Computed values

We ran r2SCAN meta-GGA on Y2Co3Ga9 in Cmcm and found that its elastic constant C11 is 233 GPa, its elastic constant C12 is 94.7 GPa, its elastic constant C13 is 55.3 GPa, its elastic constant C22 is 232 GPa, its elastic constant C23 is 64.2 GPa and its elastic constant C33 is 206 GPa.
When zirconium disulfide (ZrS2) in P6_3mc, No. 186 is calculated with r2SCAN+rVV10 and r2SCAN, the elastic constant C11 is 141 GPa, the elastic constant C12 is 29.1 GPa, the elastic constant C13 is 9.4 GPa, the elastic constant C33 is 34.1 GPa and the elastic constant C44 is 6.5 GPa.
When Au3 Ga4 In1 Sr2 in P-4m2, No. 115 is calculated with r2SCAN meta-GGA, the elastic constant C11 is 114 GPa, the elastic constant C12 is 34.3 GPa, the elastic constant C13 is 61.4 GPa, the elastic constant C33 is 106 GPa, the elastic constant C44 is 33.0 GPa and the elastic constant C66 is 21.6 GPa.
When Zn2SnSiN4 in I-4 is calculated with r2SCAN meta-GGA, the elastic constant C11 is 254 GPa, the elastic constant C12 is 136 GPa, the elastic constant C13 is 147 GPa, the elastic constant C33 is 257 GPa, the elastic constant C44 is 132 GPa and the elastic constant C66 is 124 GPa.
When Ba2 Ga2 O7 Si1 in P2_1, No. 4 is calculated with r2SCAN meta-GGA, the elastic constant C46 is -0.8 GPa.
When Ga2 Ge2 O7 in P2_1/c, No. 14 is calculated with r2SCAN meta-GGA, the elastic constant C11 is 230 GPa, the elastic constant C12 is 108 GPa, the elastic constant C13 is 80.8 GPa, the elastic constant C22 is 196 GPa, the elastic constant C23 is 67.5 GPa and the elastic constant C33 is 169 GPa.
We ran r2SCAN meta-GGA on Au1 Ba2 Cu1 in Pmc2_1, No. 26 and found that its elastic constant C11 is 50.4 GPa, its elastic constant C12 is 20.2 GPa, its elastic constant C13 is 20.7 GPa, its elastic constant C22 is 28.3 GPa, its elastic constant C23 is 19.0 GPa and its elastic constant C33 is 46.1 GPa.
When Al1 Pt2 Sr1 Zn1 in I-4m2, No. 119 is calculated with r2SCAN meta-GGA, the elastic constant C11 is 131 GPa, the elastic constant C12 is 66.9 GPa, the elastic constant C13 is 93.0 GPa, the elastic constant C33 is 147 GPa, the elastic constant C44 is 35.6 GPa and the elastic constant C66 is 22.3 GPa.
We ran r2SCAN meta-GGA on Ca1 Hf2 Pd9 in P4/mmm, No. 123 and found that its elastic constant C11 is 230 GPa, its elastic constant C12 is 123 GPa, its elastic constant C13 is 116 GPa, its elastic constant C33 is 221 GPa, its elastic constant C44 is 82.5 GPa and its elastic constant C66 is 94.0 GPa.
When B1 Bi2 Ti4 in I4/m, No. 87 is calculated with r2SCAN meta-GGA, the elastic constant C16 is 6.3 GPa.
When Cd1 O7 P2 Rb2 in P2_1/c, No. 14 is calculated with r2SCAN meta-GGA, the elastic constant C44 is 9.3 GPa, the elastic constant C55 is 17.8 GPa, the elastic constant C66 is 13.3 GPa, the elastic constant C15 is -1.9 GPa, the elastic constant C25 is -0.9 GPa and the elastic constant C35 is -2.2 GPa.
When Ag2 As1 In1 Se4 in P1, No. 1 is calculated with r2SCAN+rVV10, the elastic constant C45 is -3.3 GPa, the elastic constant C46 is 0.1 GPa and the elastic constant C56 is 0.2 GPa.